DFT results

formula  space group  method  result
CrPS4  P-1  r²SCAN+rVV10  mean phonon frequency (Cr) 225 cm-1; mean phonon frequency (P) 406 cm-1; mean phonon frequency (S) 259 cm-1
orthorhombic ordered Sr₀.₅Ca₁.₅Ge  Pmc2₁  r2SCAN  mean phonon frequency (Sr) 98 cm-1; mean phonon frequency (Ca) 156 cm-1; mean phonon frequency (Ge) 120 cm-1